* C14H26N4 in P-1: r2SCAN+rVV10 conduction-band effective mass 4.00 m_0